Computed values

DFT (r2SCAN) predicts that the (111) face of palladium silicide Pd₅Si₂ (C2/c, #15) has an adsorption energy of whole H2 in r2SCAN of -0.44 eV.